UppASD on a fit to orders in HSE06 predicts that MoFeLaSrO6 (P-42c, No. 112) (couplings: orders-hse06, transition: Néel, kelvin: 300) has a highest magnon frequency at 300 K of 39.3 THz, a line width Δν of the topmost magnon mode at 300 K of 4.4 THz and a T_N used for spin dynamics of 481 K.